Calculated properties

r2SCAN, against HSE06's band edges run on CuS2Sc in C2/m, hydrogen at an interstitial site (H(i)) finished: defect's donor level, below the conduction-band bottom = 0.60 eV, defect's acceptor level, above the valence-band top = 1.38 eV, defect's deepest level, from the nearer band edge = 0.60 eV, formation energy of interstitial H⁺ at the valence-band top = 0.70 eV
DFT-r2SCAN run on LaMg2NSn in P4/mmm finished: bulk modulus = 78 GPa
DFT-r2SCAN run on Au3Ca2Zn in Cm finished: states at Fermi level with spin-orbit coupling = 0.44 per eV per atom
r2SCAN shifted to the HSE06 gap run on Nb2O11P2Sr in R-3m finished: refractive index at long wavelengths = 1.91, electronic permittivity = 3.65, refractive index at 589 nm = 1.97, birefringence at long wavelengths = 0.024, birefringence at 589 nm = 0.046, Abbe number = 19
DFT-r2SCAN run on TiMnCo2Ir2In2 in P-4m2 finished: sizes of spin moments (with spin-orbit coupling, Ti) = 0.41 μB, sizes of spin moments (with spin-orbit coupling, Mn) = 3.66 μB, sizes of spin moments (with spin-orbit coupling, Co) = 1.42 μB, net spin moment (with spin-orbit coupling) = 5.54 μB per formula unit
r2SCAN+rVV10 with HSE06 band edges run on AsSe2 in C2, P on Se's site, site 4c at 0.03 0.28 0.93 finished: transition level above valence band (+1/-1) = 0.44 eV, transition level below conduction band (+1/-1) = 1.32 eV
DFT-r2SCAN run on As3Ga4N in P-43m, at 300 K (remark: metallic, and in good metals electrons carry most of the heat; the lattice part leaves out scattering by electrons, so may be too high) finished: lattice thermal conductivity = 21 W/(m K), isotopically pure lattice thermal conductivity = 22 W/(m K), lattice thermal conductivity in 100 nm grains = 9.3 W/(m K), lattice thermal diffusivity = 11 mm²/s, isochoric heat capacity = 1.92 MJ/(m³ K), heat capacity weighted anharmonic linewidth percent of frequency = 0.63
r2SCAN+rVV10 run on HoS4SiTl in P2_1/m (remark: 4f levels left out) finished: theoretical least direct gap = 2.80 eV, theoretical band gap with spin-orbit coupling = 2.66 eV, theoretical least direct gap with spin-orbit coupling = 2.66 eV
r2SCAN+rVV10 run on BrClRa in Pnma finished: energy above hull = 0.0 meV/atom, cohesive energy = 4.27 eV/atom, density = 5.70 g/cm³, formation energy with spin-orbit coupling = -2.772 eV/atom
DFT-r2SCAN run on Fe2Mg2O5 in P-3m1 finished: volume = 10.9 Å³/atom
DFT-HSE06 run on SrFe2As2 in I4/mmm finished: hole mass in the heaviest direction = 4.3 m_e, hole density of states mass = 1.3 m_e, effective density of valence states at 300 K = 3.6e+19 per cm³
DFT-HSE06 run on MoO2Rb2S2 in C2/c finished: formation energy = -1.58 eV/atom
DFT-r2SCAN run on CaMg3Pt in P2_1/m finished: states at Fermi level with spin-orbit coupling = 0.45 per eV per atom, cohesive energy with spin-orbit coupling = 2.94 eV/atom
r2SCAN+rVV10 run on Bi3Ca2In in C2/c finished: resistivity times mean free path along worst axis = 42.8 ×10⁻¹⁶ Ω m²
DFT-r2SCAN run on La4O12Zr3 in P1 finished: hole mass (at 19° from c) = 4.7 m_e, hole mass (at 19° from the normal to the bc plane) = 11 m_e, hole mass (at 5° from b) = 18 m_e
PBE0 run on o-HfO2 in Pca2_1, aluminum-silicon pair (Al(Hf)–Si(Hf)) (remark: the host may rearrange around Al_Hf–Si_Hf(+2); the host may rearrange around Al_Hf(+1)) finished: binding energy (positive if they attract) (Al_Hf(+1) + Si_Hf(+1) → Al_Hf–Si_Hf(+2)) = 0.72 eV
DFT-r2SCAN run on PS4Y in I4_1/acd finished: isochoric specific heat at 298 K = 0.517 J/(g K)
r2SCAN+U+rVV10 run on Br8Ge2MnSn in P-1 finished: hole mass (at 4° from c) = 0.59 m_e, hole mass (at 13° from the normal to the ac plane) = 1.0 m_e, hole mass (at 13° from a) = 2.8 m_e
r2SCAN + spin-orbit coupling run on Ba2CaI2S2 in I4/mmm finished: r2SCAN gap with the coupling = 3.21 eV
DFT-r2SCAN run on eulytine (Bi4O12Si3), inner-shell 1s electrons of O atoms, reference: IrO2, in space group 136 finished: binding energy from the valence band top = 528.70 eV, binding energy shift = -1.30 eV, initial state part of the shift = -3.19 eV, screening part of the shift = 1.89 eV
DFT-r2SCAN run on Al3Co7 in C2/m finished: formation energy = -0.29 eV/atom
r2SCAN+rVV10 run on As3In5SnTe in P1 finished: magnetic moment = 0.00 μB/atom
DFT-r2SCAN run on Mg3Ni in P42/mnm finished: interband ε2 (3 eV) = 11, interband ε2 (5 eV) = 2.4
PBEsol+DMFT run on Mo2V in P-3m1 finished: largest lasting moment of a d shell in the paramagnet = 0.135 μB, largest instantaneous moment of a d shell = 1.850 μB, mass enhancement of the quasiparticles = 1.159
HSE06+BSE run on As2BaO8Ti in C2/m finished: binding energy of the lowest direct exciton = 1.001 eV, refractive index at 589 nm with excitons = 2.026
DFT-r2SCAN run on FeNbV in Imma finished: permittivity at 633 nm (ε1) = 4.6, permittivity at 633 nm (ε2) = 37
r2SCAN with HSE06 band edges run on ordered Cd0.5Zn0.5GeP2 in I-4, germanium antisite on the zinc site (Ge(Zn)), in the growth that favours it most finished: formation energy with Fermi level in mid gap = 1.07 eV
DFT-r2SCAN run on H-phase AlNTi2, dilute substitutional fluorine on the nitrogen site (F(N)) (remark: with a chemical potential of -3.98 eV for the replaced atom) finished: heat of solution from its element = -2.76 eV
DFT-r2SCAN run on Y2Mg17 in R-3m finished: width of hyperbolic range = 0.00 eV, mean interband ε2 from 800 to 2500 nm = 62
r2SCAN+U run on IrMnO6Sr in P312, at 600 K finished: median speed (heat carriers along the worst direction) = 1.6 km/s, median lifetime (heat carriers along the worst direction) = 5.7 ps
DFT-r2SCAN run on NaOCN in R3m (remark: without LO-TO splitting) finished: highest zone-center phonon = 2270 cm-1
DFT-HSE06 run on AgGaSe4Zn2 in I-42m, substitutional aluminum on the zinc site (Al(Zn)) finished: transition level above valence band (+1/0) = 1.82 eV, transition level below conduction band (+1/0) = 0.02 eV